With PBEsol, we obtain for Li3Ca4IrN4 [Cmmm, orthorhombic] an energy of formation of -0.71 eV/atom.
With r2SCAN+SOC, we obtain for hexagonal Ti3Sn (remark: doubtful: it includes the strain energy of another functional's geometry) an energy of formation of -0.33 eV/atom.
Calculations on Na2PtO2 [Immm, orthorhombic] with r2SCAN+rVV10 yield an energy of formation of -1.26 eV/atom.
With r2SCAN, we obtain for BaCo4Se4 [I4/m, tetragonal] an energy of formation of -0.55 eV/atom.
With PBE, we obtain for Sc2MgNi2 [P4/mbm, tetragonal] an energy of formation of -0.40 eV/atom.
Calculations on Na2SnS3 [Cmc21, orthorhombic] with r2SCAN+rVV10 yield an energy of formation of -0.98 eV/atom.
Calculations on Cs4SrSb2 [R-3m] with PBE yield an energy of formation of -0.39 eV/atom.
With r2SCAN+U, we obtain for CrOsO4 [Cmmm, orthorhombic] an energy of formation of -1.70 eV/atom.
With r2SCAN+rVV10, we obtain for MgPdF6 [P21/c, monoclinic] an energy of formation of -2.34 eV/atom.
With r2SCAN+rVV10, we obtain for Ba2BiO3I [P2/m, monoclinic] an energy of formation of -2.24 eV/atom.
With r2SCAN, we obtain for LuZnF5 [Cm, monoclinic] an energy of formation of -3.50 eV/atom.
Calculations on HfAuAl [F-43m] with HSE06 yield an energy of formation of -0.58 eV/atom.
Calculations on HfMoSi [F-43m, cubic] with r2SCAN yield an energy of formation of 0.41 eV/atom.
With r2SCAN+rVV10, we obtain for In3GaBr4 [Pmma, orthorhombic] an energy of formation of -0.70 eV/atom.
Calculations on Y2BeGe2 [P4/mbm, tetragonal] with r2SCAN yield an energy of formation of -0.63 eV/atom.
With r2SCAN, we obtain for Tl2InCrI6 [R-3] an energy of formation of -0.63 eV/atom.